First-principles data

Crystal & Symmetry & Method & Remark & Average electron effective mass [m₀] \\
\hline
Rb3PdF6 & P21/c & r2SCAN meta-GGA & - & 6.30 \\
Tl₆Br₃ClF₂ & C2/m & r2SCAN+rVV10 & - & 0.34 \\
SnHg₂MgTe₄ & I-4 & DFT (PBEsol) & - & 0.29 \\
TmHfF₇ & P2₁ & r2SCAN meta-GGA & - & 2.50 \\
In₂Sn₂Se₅ & C2/m & r2SCAN+rVV10 & - & 0.34 \\
Li₄Bi₂O₅ & P-1 & r2SCAN meta-GGA & - & 1.50 \\
Tl₄La₃YS₈ & R-3m & r2SCAN+rVV10 & - & 1.30 \\
InAl₂GaP₂Sb₂ & P1 & EV93 & doubtful & 0.21 \\